We ran r2SCAN+U+rVV10 shifted to the HSE06 gap on cubic MnCaRb2Cl6 in #225 and found that its direct absorption edge (α = 10 μm⁻¹) is 6.80 eV, its α at 589 nm (direct transitions only) is 0.00 per μm and its η_max of an ideal 0.5 μm thick solar cell (direct transitions only) is 0.0 %. When a (11-20)-oriented trigonal ordered AgIn0.5Ga0.5O2 surface in #164 (Ag2InGaO4 termination above Ag2InGaO4, from the bulk band edges) is calculated with DFT-HSE06, the CBM depth below vacuum is 4.07 eV. When a (010)-oriented monoclinic TiZrThO6 surface in #8 (5.8 Å thick film) is calculated with DFT-HSE06, the calculated electronic band gap is 5.04 eV. We ran DFT-PBEsol on orthorhombic Lu2LaO4 in #63 and found that its lowest ω_opt(Γ) (< 0 if imaginary) is 50.77 cm^-1. When NbC (100)/PbSe (100) is calculated with r2SCAN+rVV10, the shortest film–substrate distance is 2.92 Å. We ran r2SCAN+rVV10 on amorphous As32Si25Te43 (remark: a learned potential made the glass) and found that its specific mass is 4.54 g/cm^3. We ran r2SCAN shifted to the HSE06 gap on triclinic V2RhAg2Se6 in #2 and found that its calculated blueshift of the absorption onset from the bandgap is 0.28 eV, its direct absorption edge (α = 10 μm⁻¹) is 1.86 eV, its α at 589 nm (direct transitions only) is 13 per μm and its η_max of an ideal 0.5 μm thick solar cell (direct transitions only) is 24.9 %. When a (0001)-oriented trigonal MoVC surface in #156 (Mo termination above C and, on the other side, V termination above C) is calculated with DFT-r2SCAN, the γ_avg is 2.71 J/m2 and the isotropic part of the mean tensile surface stress is 1.0 N/m. We ran PET-OMat-S (machine-learned potential) on tetragonal TaYGe in #129 and found that its lowest ω_opt(Γ) (< 0 if imaginary) is 106.4 cm^-1. When monoclinic BiNbHf in #12 is calculated with DFT-r2SCAN, the wavelength of the reflectance dip is 400 nm and the dip reflectance is 48 %. When monoclinic Ca2B2O5 in #14 is calculated with DFT-r2SCAN, the ν of the strongest IR band is 1144 cm^-1, the highest infrared intensity among the vibrational modes is 1490 km/mol, the sum of infrared (IR) band intensities is 6944 km/mol and the highest polar LO phonon frequency is 1503 cm^-1. When triclinic Ti2Mn6Ca7SrO23 in #1 is calculated with r2SCAN+U (remark: metallic, and in good metals electrons carry most of the heat), the Pugh's ductility index (B/G) is 2.00, the speed of longitudinal sound waves is 7.96 km s⁻¹, the v_t is 4.36 km s⁻¹, the v_m is 4.86 km s⁻¹, the Debye temp. is 649 K and the minimum phonon thermal conductivity is 1.9 W m⁻¹ K⁻¹. We ran DFT-r2SCAN on orthorhombic Bi2PbNa in #35 and found that its average energy of a set of vacancies is 0.37 eV. We ran HSEsol on Lu3FeSb in Pm-3m and found that its lowest ω_opt(Γ) (< 0 if imaginary) is 60.31 cm^-1. We ran DFT-r2SCAN on rhombohedral Zn2PdBa in #160 and found that its EFG V_zz (Ba) is -12.7 ×10²¹ V/m², its (V_xx − V_yy)/V_zz at the Ba site is 0.00, its modulus of the barium nuclear quadrupole coupling e²Qq/h is 72.7 MHz, its highest-frequency Ba NQR line is 36.4 MHz, its EFG V_zz (Pd) is 11.2 ×10²¹ V/m² and its (V_xx − V_yy)/V_zz at the Pd site is 0.00. When rhombohedral BaHfB2O6 in #167 is calculated with DFT-r2SCAN, the EFG V_zz (Ba) is 1.21 ×10²¹ V/m², the (V_xx − V_yy)/V_zz at the Ba site is 0.00, the modulus of the barium nuclear quadrupole coupling e²Qq/h is 6.91 MHz, the highest-frequency Ba NQR line is 3.45 MHz, the EFG V_zz (Hf) is -1.27 ×10²¹ V/m² and the (V_xx − V_yy)/V_zz at the Hf site is 0.00. When Nb8Au in I4/mmm is calculated with DFT-r2SCAN, the L* value is 82, the CIELAB a* is 2, the CIE b* is 5 and the CIELAB chroma C* is 5. When orthorhombic RhBaS2 in #63 is calculated with r2SCAN+rVV10, the Ba 5d partial density of states at the Fermi level per eV per Ba atom is 0.079, the Rh 4d partial density of states at the Fermi level per eV per Rh atom is 1.00 and the S 3p partial density of states at the Fermi level per eV per S atom is 0.35. When tetragonal CuRbF3 in #127 is calculated with DFT-r2SCAN, the electron band mass is 3.40 m0. We ran PET-OMat-S (machine-learned potential) on Ni5In3Sn2 in Cmcm and found that its G_H is 51.42 GPa, its E_Hill is 134.0 GPa, its polycrystalline Poisson's ratio ν (Hill average) is 0.303, its aggregate compressional wave velocity V_P is 4.529 km s⁻¹, its transverse elastic wave velocity in the polycrystal is 2.408 km s⁻¹ and its Debye temperature from elastic constants is 315.4 K. When rhombohedral ReBa2CsO6 in #148 is calculated with DFT-r2SCAN, the hole effective mass m_h* in the (001) plane is 2.6 m0 and the effective hole mass along the crystallographic c axis is 4.1 m0. We ran r2SCAN+rVV10 with HSE06 band edges on a vacant Cd site (VCd) in cubic ordered Mg0.25Cd0.75Se in #215 (at the defect's most favorable μ limit) and found that its formation energy with the Fermi level at midgap is 1.92 eV. When LaScCu2O4 in P-3m1 is calculated with DFT-PBEsol, the electron band mass is 0.99 m0. We ran DFT-r2SCAN on hexagonal Pt3Sc7 in #186 and found that its heat of formation is -0.87 eV atom⁻¹.